DFT results

Q: What does HSE06 hybrid DFT give for C substituting for B in tetragonal Fe2B [I4/mcm] (1 in 8)?
A: The near-Fermi-level density of states (DOS, window half-width ≈ 0.4 eV) is 0.303 states/eV per atom, the electron spin polarization in an energy window around EF is -18.32 %, the net μ_spin per cell is 41.95 Bohr magnetons and the maximum local spin moment is 2.900 Bohr magnetons.

Task: estimate the r2SCAN meta-GGA result for EuFe4Sb12 [Im-3].
Answer: Vzz(Eu) 0.00 ×10²¹ V/m², Vzz(Fe) 4.72 ×10²¹ V/m², iron electric field gradient (EFG) asymmetry parameter 0.00, Vzz(Sb) -17.6 ×10²¹ V/m², antimony electric field gradient (EFG) asymmetry parameter 0.40 and Sb NQCC (absolute value) 231 MHz

Q: What does r2SCAN meta-GGA give for MnAu₁₂Zn₃ [P6̄m2]?
A: The magnetic moment per atom is 0.00 μ_B/atom.

Q: What does r²SCAN+SOC give for a neutral Ca-on-La antisite in CaLaPt4 [F-43m] (24-atom cell)?
A: The near-Fermi-level density of states (DOS, window half-width ≈ 0.4 eV) is 0.581 states/eV per atom.